crystal, space group, system, functional, result, experimental value
Cs3Bi2ScS6, C2/m, -, r2SCAN+rVV10 shifted to the HSE06 gap, static index of refraction (electronic only) 2.61; high-frequency relative permittivity 6.79; refractive index at a wavelength of 589 nm 2.87; birefringence Δn at long wavelengths 0.237; birefringence at a wavelength of 589 nm 0.369; photon energy at which the direct absorption coefficient reaches 1 μm⁻¹ 3.00 eV, -
Hf4AgSi4, C2/m, -, r2SCAN meta-GGA, computed band gap 0.00 eV, -
Tl2NpI2Cl4, C2/m, -, r2SCAN+rVV10 shifted to the HSE06 gap, computed offset of the absorption onset above the band gap 0.29 eV; photon energy at which the direct absorption coefficient reaches 10 μm⁻¹ 4.36 eV; direct absorption coefficient at 589 nm 0.00 per μm; maximum theoretical PV efficiency for a 0.5-micrometer-thick absorber (direct absorption only) 7.3 %, -
CsBr4, P21/c, -, r2SCAN+rVV10, dNN(Br–Br) 2.42 Å; nearest-neighbour Cs–Br distance 3.59 Å, -
ordered Ga0.5Al0.5P, P-4m2, -, "the study of doping limits (r2SCAN, against HSE06's band edges)", n-type doping limit below the CBM -0.50 eV; p-type doping limit above the VBM -0.26 eV; lower of the n-type and p-type doping limits -0.50 eV, -
vacancy-ordered double perovskite Cs2TeBr6, -, -, r2SCAN+rVV10 shifted to the HSE06 gap, static index of refraction (electronic only) 2.19; high-frequency relative permittivity 4.80; refractive index at a wavelength of 589 nm 2.40; photon energy at which the direct absorption coefficient reaches 1 μm⁻¹ 2.81 eV; computed offset of the absorption onset above the band gap 0.30 eV; photon energy at which the direct absorption coefficient reaches 10 μm⁻¹ 2.93 eV, -
hexagonal PtSn, -, "(11-20) biaxial strain, ε = +1.6%", HSEsol+SOC, computed band gap 0.00 eV, "unstrained PtSn (B8_1, P63/mmc): band gap = 0 eV (a metal, no gap)"
C16H10F4O2S2, C2/c, -, r2SCAN+rVV10, S 3p orbital occupancy per atom 3.7; centroid of the occupied S 3p PDOS (E_VBM = 0) -3.41 eV; F 2p orbital occupancy per atom 5.2; centroid of the occupied F 2p PDOS (E_VBM = 0) -5.89 eV, -
LaZn, Pnma, -, r2SCAN meta-GGA, lanthanum 5d density of states at the Fermi energy per eV per lanthanum atom 0.77; lanthanum 4f density of states at the Fermi energy per eV per lanthanum atom 0.083; zinc 3d density of states at the Fermi energy per eV per zinc atom 0.009, -
Y3BiS6, P2_1/m, -, r2SCAN meta-GGA, ΔE_hull 24 meV atom⁻¹; cohesive energy (E_coh) 5.13 eV atom⁻¹; density ρ 4.62 g/cc; formation energy per atom including spin-orbit coupling -1.854 eV atom⁻¹, -
Si(111)/Tl interface, -, -, r2SCAN with HSE06 band edges, barrier height ΦBn 0.739 eV; barrier height ΦBp 0.380 eV, -
WMoS4, P-6m2, "N on S's site, site 2h at 1/3 2/3 0.13, in the growth that favours it most", r2SCAN+rVV10 with HSE06 band edges, ΔHf (EF = E_VBM + Eg/2) 1.10 eV, -